DFT results

compound  symmetry  case  method  total magnetic moment per atom [Bohr magnetons per atom]
Cs2FeVF6  C2, #5  -  r2SCAN+U  0.00
CoNi(110) slab  P4/mmm, #123  5.2 Å thick  DFT-PBEsol  1.26
MgO  Fm-3m  -  hybrid DFT (HSE06)  0.00
Pt17Ag4Ge3  P-1  -  DFT (r2SCAN)  0.00
CaIrN  P42/mmc, #131  -  r2SCAN+rVV10  0.00
OsInGa2  Pmn21, #31  -  DFT (r2SCAN)  0.00
SbAs2Se3Cl3  P31m, #157  -  r2SCAN+rVV10  0.00
LaGeI  R-3m, #166  -  r2SCAN+rVV10  0.00